DFT results

Calculations on Hf2N2S [P63/mmc] (at 300 K) with DFT (r2SCAN) yield a cubic-to-harmonic force ratio in percent at classical thermal displacements of 13, a 100 × τ_4ph⁻¹/τ_total⁻¹ for heat-carrying modes of 4 and a tunnelling contribution as a percentage of thermal conductivity of 0.00.
With hybrid DFT (HSE06), we obtain for CsCuF5 [Immm] a largest magnitude of the magnetisation integrated over one Cu-centred atomic sphere of 0.57 μB.
Calculations on C at the O position in lanthanum oxysulfate [C2/c] (site 8f at 0.09 0.37 0.79, in the growth that favours it most) with r2SCAN with HSE06 band edges (remark: further charges may be stable) yield a formation energy E_f of the defect with charge -2 for a Fermi level at the top of the valence band of 12.08 eV.
With r2SCAN+U, we obtain for GdCu3(OH)6Cl3 [P-3m1] an E_form of -1.4 eV/atom.
With DFT (r2SCAN), we obtain for Ni2ZnP2 [C2/m] an electric field gradient (EFG) V_zz at nickel nuclei of -0.96 ×10²¹ V/m², a Ni-site field-gradient asymmetry parameter of 0.52, a Ni NQCC (absolute value) of 3.74 MHz, a highest nuclear quadrupole resonance frequency of nickel of 1.95 MHz, an electric field gradient (EFG) V_zz at zinc nuclei of -8.12 ×10²¹ V/m² and a Zn-site field-gradient asymmetry parameter of 0.26.
With DFT (r2SCAN), we obtain for Ba2AgZn3Ge4 [P-4m2] a ratio of absorption cross-section to particle volume for a small sphere suspended in water at wavelengths of 400 to 700 nm of 15 μm²/μm³ and a ratio of absorption cross-section to particle volume for a small sphere suspended in water at wavelengths of 700 to 1350 nm of 8.4 μm²/μm³.
With r2SCAN+U, we obtain for AgFe2F8 [C2/m] a Neel temperature of 173 K, a T_MFA of 376 K, a Θ_CW of -194 K, a magnon bandwidth of 221 meV, a maximum magnon velocity of 11 km s⁻¹ and a minimum spin-wave velocity of 4.0 km s⁻¹.
Calculations on praseodymium stannate pyrochlore with DFT (r2SCAN) yield a static relative permittivity of 17.
With optPBE-vdW, we obtain for vulcanite copper monotelluride (remark: doubtful) a D(E) averaged from about 0.2 eV below to about 0.2 eV above E_F of 0.380 states/eV per atom.
With DFT (r2SCAN), we obtain for TlCm3O6 [Cmc21] a theoretical band gap in the presence of spin-orbit coupling of 0.29 eV.
Calculations on ordered Mg0.25Cd0.75O [Pmmm] (-1.5% biaxial strain in the (001) plane) with hybrid DFT (HSE06) yield an atomic volume of 12 Å3/atom.
Calculations on Ba2ZnHfSe5 [Cmc21] with r2SCAN+rVV10 yield an electron m* (∥ a) of 0.21 m_0, a m_e* along c of 0.93 m_0 and an electron m* (∥ b) of 3.4 m_0.
Calculations on Mg6NiRh5 [Immm] with DFT (r2SCAN) yield an avg. Bader charge (Mg) of 1.58 e, an avg. Bader charge (Ni) of -1.06 e and an avg. Bader charge (Rh) of -1.68 e.
Calculations on BaLa4Si3O13 [P63] with hybrid DFT (HSE06) yield a theoretical direct gap E_g^dir of 6.47 eV.
With r2SCAN+rVV10, we obtain for ordered CaAs0.5P0.5 [P-6m2] an electric field gradient (EFG) V_zz at arsenic nuclei of 33.9 ×10²¹ V/m², an As-site field-gradient asymmetry parameter of 0.00, an As NQCC (absolute value) of 255 MHz, a highest nuclear quadrupole resonance frequency of arsenic of 128 MHz, an electric field gradient (EFG) V_zz at phosphorus nuclei of 12.3 ×10²¹ V/m² and a P-site field-gradient asymmetry parameter of 0.00.
With DFT (r2SCAN), we obtain for ZrNiPdAl [P-3m1] a ρλ along the worst axis of 17.2 ×10⁻¹⁶ Ω m².
Calculations on a Zn monovacancy in stannite CuZn2InSe4 (in the growth that favours it most) with r2SCAN with HSE06 band edges (remark: further charges may be stable) yield a formation energy E_f of the defect with charge +2 for a Fermi level at the top of the valence band of 2.34 eV, a formation energy E_f of the defect with charge -1 for a Fermi level at the top of the valence band of 1.99 eV and a formation energy E_f of the defect with charge -2 for a Fermi level at the top of the valence band of 2.34 eV.
Calculations on V4CrCo [P4/mmm] with DFT (r2SCAN) yield a ρλ along the worst axis of 18.8 ×10⁻¹⁶ Ω m² and a spin polarization P of the electric current of -14 %.
With r2SCAN+U, we obtain for InGaTiF6 [C2] an atomic volume of 19 Å3/atom.
Calculations on free holes in pyrite-type platinum pernitride with r2SCAN+SOC yield a Seebeck coefficient at 300 K and a carrier concentration of 1e+18 cm⁻³ of 528 μV K⁻¹, a Seebeck coefficient at 300 K and a carrier concentration of 1e+19 cm⁻³ of 332 μV K⁻¹, a Seebeck coefficient at 300 K and a carrier concentration of 1e+20 cm⁻³ of 156 μV K⁻¹ and a Seebeck coefficient at 300 K and a carrier concentration of 1e+21 cm⁻³ of 61 μV K⁻¹.
With r2SCAN+U with independent particles and HSE06's gap, at long wavelengths, we obtain for Ba2NiUO6 [Fm-3m] (gap: HSE06, wavelength: 218, thickness: 500) a long-wavelength refractive index (IPA) of 2.09 and a long-wavelength birefringence in the independent-particle approximation of 0.000.
Calculations on Na5MnO4 [Pmn21] with r2SCAN+U yield an electron DOS effective mass of 7.5 m_0, a CB effective density of states at 300 K of 5.1e+20 per cm³, a gap to the next-higher conduction band in the same spin channel of 0.00 eV, a hole effective mass of 25 m_0, a hole DOS mass m_dh of 16 m_0 and a valence band effective density of states N_v at 300 K of 1.6e+21 per cm³.
With DFT (r2SCAN), we obtain for V2Mo6Al [C2/m] a ρλ along the worst axis of 17.7 ×10⁻¹⁶ Ω m².
With DFT (r2SCAN), we obtain for Hf3CAs [Cmcm] an interband contribution to ε_2 at 3 eV of 12 and an interband contribution to ε_2 at 5 eV of 9.1.